## benitoite-type BaSi4O9
r²SCAN results
ab-plane effective electron mass: 0.80 m0
m_e* along c: 0.44 m0

## CaAgGa6 in P4/mmm
r²SCAN results
calcium 3d density of states at the Fermi energy per eV per calcium atom: 0.26
silver 4d density of states at the Fermi energy per eV per silver atom: 0.037
gallium 4s density of states at the Fermi energy per eV per gallium atom: 0.061
gallium 4p density of states at the Fermi energy per eV per gallium atom: 0.22

## Sr12RhBi6 in R-3
r²SCAN+rVV10 results
magnetic moment per atom: 0.04 μB/atom

## λ-MnO2, at a temperature of 600 K
r²SCAN+U results
median heat-carrier MFP: 40 nm
median group velocity of heat-carrying phonons: 3.6 km s⁻¹
median relaxation time τ of the heat carriers: 10 ps

## Ba2InAlTe5 in Cmc21, at a temperature of 300 K
r²SCAN+rVV10 results
cubic anharmonicity of the forces at classical thermal amplitudes as a percentage of the harmonic term: 22
percentage contribution of four-phonon processes to the scattering of heat-carrying phonons: 13
percentage contribution of tunneling to thermal conductivity: 23

## Sr15Pd5O24 in R32
HSE06 results
computed energy gap: 2.90 eV

## KAgF2 in Pmma
r²SCAN results
remark: doubtful
c: 6.154 angstrom

## CoGeSi in F-43m
LDA results
average volume per atom: 13.2 Å3/atom

## FeRh4IrPt2 in P2/m
r²SCAN results
magnetic moment per atom: 0.00 μB/atom

## NiCuSi in P21/m
r²SCAN results
C_abs/V of a small sphere in water (400–700 nm): 20 μm²/μm³
C_abs/V of a small sphere in water (700–1350 nm): 4.4 μm²/μm³

## ordered CdSb0.25P0.75 in P21, (100) facet
r²SCAN+rVV10 results
surface energy σ: 0.65 J/m^2

## Ca8AgSn2 in C2/m
r²SCAN results
Ca–Ag nearest-neighbor distance: 3.15 angstrom
Ca–Sn nearest-neighbor distance: 3.19 angstrom

## Pd7Ge2Si2 in P3m1
r²SCAN results
E_form: -0.41 eV/atom

## cubic AlAs(110) covered by orthorhombic PtO2(100)
r²SCAN+rVV10 results
ideal work of separation (W_sep): 2.89 J/m^2
minimum interfacial distance: 1.76 angstrom
interface dipole potential: 2.30 eV

## Mo3S3Br in R-3
r²SCAN results
crystallographic density D_x: 5.53 g/cm3
energy above the convex hull of competing phases: 11 meV per atom
cohesive energy per atom: 4.68 eV/atom
N(E_F): 0.63 per eV per atom

## Rb4ScPu3Se8 in R-3m
r²SCAN+rVV10 shifted to the HSE06 gap results
computed E_onset − E_g: 0.00 eV
absorption threshold for vertical transitions at α = 10 μm⁻¹: 2.89 eV
absorption coefficient at 589 nm from direct transitions: 0.00 per μm
η_max of an ideal 0.5 μm thick solar cell (direct transitions only): 19.4 %

## MnNbO4 in I-4m2
HSE06 results
maximum magnitude of the atomic-sphere moment μ(Mn): 3.44 Bohr magnetons

## AgAsSe3F6 in C2/m
HSE06 results
computed energy gap: 2.74 eV

## ScIrAl in Pnma
r²SCAN results
44 component of the elastic stiffness tensor in Voigt notation: 35.6 GPa
55 component of the elastic stiffness tensor in Voigt notation: 31.5 GPa
66 component of the elastic stiffness tensor in Voigt notation: 55.8 GPa

## Mg2Co6C in Fm-3m
r²SCAN results
number of 3d electrons per cobalt atom in filled states: 7.9
centre of gravity of the occupied Co 3d states with respect to the Fermi energy: -2.27 eV
number of 2p electrons per carbon atom in filled states: 3.6
centre of gravity of the occupied C 2p states with respect to the Fermi energy: -5.72 eV

## Rh6IrCu in C2/m
r²SCAN results
N(E_F) with SOC: 1.01 per eV per atom
spin-orbit-corrected cohesive energy E_coh: 5.22 eV/atom

## Ba2Lu2O5 in P4/mmm, at 20 GPa
HSE06 results
compression modulus: 175 GPa

## V3MoS8 in Cm, (100) surface, ending in 2 S over 2 V
r²SCAN+rVV10 results
work function Φ: 6.03 eV

## RbCaCrO4 in P21/m
r²SCAN+U results
on-site magnetic moment m_Cr: 0.76 Bohr magnetons

## RbWOBr4 in C2/m
r²SCAN+rVV10 results
exfoliation energy: 13.8 meV/Å^2
exfoliation energy E_exf (dispersion term omitted): 3.1 meV/Å^2

## Ca2Ni2Zn in Immm
r²SCAN results
E_form: -0.20 eV/atom

## Pd2NiSn4 in C2/m
MACE-MPA-0 (machine-learned potential) results
softest optical mode frequency at q = 0 (negative if unstable): 47.85 cm⁻¹

## NbPd2Zn3 in P4/mmm
r²SCAN results
Pd–Zn nearest-neighbor distance: 2.62 angstrom
Nb–Zn nearest-neighbor distance: 2.81 angstrom

## ZrTaCr4 in F-43m
r²SCAN results
interband part of Im ε(ω) at a photon energy of 3 eV: 21
interband part of Im ε(ω) at a photon energy of 5 eV: 9.2

## Mo4Cu3 in Fmmm, constrained to the Mo4Ag3 lattice
HISS results
electronic density of states near the Fermi level (within about 0.2 eV): 0.593 states/eV per atom

## C7H9ClN4O in P-1
r²SCAN+rVV10 results
number of 2p electrons per nitrogen atom in filled states: 3.5
centre of gravity of the occupied N 2p states with respect to the top of the valence band: -5.09 eV
number of 3p electrons per chlorine atom in filled states: 5.7
centre of gravity of the occupied Cl 3p states with respect to the top of the valence band: -0.60 eV

## Rb3(B12H12)I in R-3m
r²SCAN + spin-orbit coupling results
spin-splitting energy ΔE (VB): 0.00 meV
valence-band spin-splitting strength α_v: 0.00 eV Å
SOC-induced conduction-band spin splitting: 0.00 meV
k-linear conduction-band spin-splitting coefficient: 0.00 eV Å